- PrZnSn (P63/mmc): r²SCAN (remark: 4f levels left out) hull distance 0.0 meV atom⁻¹, density of states at the Fermi level 0.19 per eV per atom, unenhanced Sommerfeld coefficient γ 1.35 mJ/(mol K²), density 7.12 g cm⁻³, formation energy with SOC -0.739 eV/atom
- cubic IrPTe (P213): r²SCAN lowest zone-center optical phonon frequency (negative if imaginary) 111.3 cm^-1, average linear CTE at 300 K 5.725 ×10⁻⁶ K⁻¹, thermodynamic Grüneisen parameter γth at 300 K 1.454, heat capacity Cp at 300 K 67.44 J/(mol K), entropy at 298.15 K 81.09 J/(mol K)
- monoclinic Al(SeO3)2·2H2O (P21/c): r2SCAN+rVV10 hull distance 64 meV atom⁻¹, cohesion energy 4.03 eV/atom, density of states at the Fermi level 0.07 per eV per atom, unenhanced Sommerfeld coefficient γ 2.4 mJ/(mol K²), density 3.26 g cm⁻³
- monoclinic Zn3AuCa2 (Cm): r²SCAN hull distance 10 meV atom⁻¹, cohesion energy 2.48 eV/atom, density of states at the Fermi level 0.55 per eV per atom, unenhanced Sommerfeld coefficient γ 7.86 mJ/(mol K²), density 6.27 g cm⁻³, formation energy with SOC -0.488 eV/atom
- Zr5NiSb3 (P63/mcm): r2SCAN, harmonic first phonon band gap edge ratio from r2SCAN (upper/lower, 1 when there is no gap) 1, r2SCAN-calculated energy of zero-point motion 27.7 meV atom⁻¹, S_vib(298 K, r2SCAN) 315.9 J/(mol K)
- cubic GaCu2Mg3 (Fd-3m): r²SCAN hull distance 0.0 meV atom⁻¹, cohesion energy 2.82 eV/atom, density of states at the Fermi level 0.22 per eV per atom, unenhanced Sommerfeld coefficient γ 3.18 mJ/(mol K²), density 4.54 g cm⁻³
- cubic ZnAuCuTi (F-43m): r²SCAN hull distance 64 meV atom⁻¹, cohesion energy 3.61 eV/atom, density of states at the Fermi level 0.46 per eV per atom, unenhanced Sommerfeld coefficient γ 4.36 mJ/(mol K²), density 10.58 g cm⁻³, formation energy with SOC -0.265 eV/atom
- orthorhombic Ir2Ti (Cmmm): PBEsol+DMFT linear specific heat coefficient γ 4.245 mJ/(mol K²)
- cubic SbAs (P213), temperature: 300: self-consistent phonons (a learned potential corrected by r2SCAN, on DFT's structure as the potential relaxed it when warm) SCPH lowest static phonon frequency of the superlattice at 300 K with an interatomic potential corrected to the r2SCAN level 19 cm^-1, lowest cell-doubling ω_static (SCPH, 300 K, r2SCAN-corrected MLP) 26 cm^-1, static-limit frequency of the softest q = 0 optical phonon at 300 K from SCPH with a machine-learned force field corrected to r²SCAN 38 cm^-1, lattice anharmonicity σ for thermal plus zero-point displacements at 300 K by SCPH with an r2SCAN-corrected machine-learning force field 0.20, vibrational free energy at 300 K from SCPH with an r2SCAN-corrected potential -48.3 meV atom⁻¹, SCPH vibrational entropy S_vib at 300 K (r2SCAN-corrected potential) 83.0 J/(mol K)
- monoclinic BiZnCa (C2/m): r2SCAN+rVV10 hull distance 90 meV atom⁻¹, cohesion energy 2.73 eV/atom, density of states at the Fermi level 0.03 per eV per atom, unenhanced Sommerfeld coefficient γ 0.18 mJ/(mol K²), density 6.31 g cm⁻³, formation energy with SOC -0.563 eV/atom
- CuIn2 (C2/c): r²SCAN hull distance 56 meV atom⁻¹, cohesion energy 2.92 eV/atom, density of states at the Fermi level 0.34 per eV per atom, unenhanced Sommerfeld coefficient γ 2.43 mJ/(mol K²), density 8.30 g cm⁻³
- orthorhombic Au3CuCa2 (Fmmm): r²SCAN hull distance 47 meV atom⁻¹, cohesion energy 3.68 eV/atom, density of states at the Fermi level 0.30 per eV per atom, unenhanced Sommerfeld coefficient γ 4.32 mJ/(mol K²), density 9.33 g cm⁻³, formation energy with SOC -0.629 eV/atom
- Ti4NiSi4 (Pnma): r²SCAN hull distance 27 meV atom⁻¹, cohesion energy 5.47 eV/atom, density of states at the Fermi level 0.56 per eV per atom, unenhanced Sommerfeld coefficient γ 11.97 mJ/(mol K²), density 4.79 g cm⁻³
- trigonal VWSe3Te (P3m1), in the unit cell of WMoSe3Te: PBEsol+DMFT linear specific heat coefficient γ 20.508 mJ/(mol K²)
- rhombohedral Au2PdBa (R-3m): r²SCAN hull distance 100 meV atom⁻¹, cohesion energy 3.82 eV/atom, density of states at the Fermi level 0.52 per eV per atom, unenhanced Sommerfeld coefficient γ 4.92 mJ/(mol K²), density 10.34 g cm⁻³, formation energy with SOC -0.576 eV/atom
- double perovskite Ba2MnMoO6 (Fm-3m): harmonic phonons in HSE06 (as a correction to r2SCAN's, with PBEsol+U's Born charges) HSE06 vibrational entropy S_vib at 298 K 250 J/(mol K), HSE06 harmonic constant-volume heat capacity CV at 298 K 205 J/(mol K), ω_upper/ω_lower of the lowest phonon gap (HSE06, 1 if none) 1.2, ω_max(Γ) (HSE06, no LO-TO splitting) 803 cm^-1, largest imaginary phonon frequency (HSE06, given as negative, 0 if none) 0 cm^-1, HSE06 frequency of the softest zone-centre optic mode (negative when imaginary) 90 cm^-1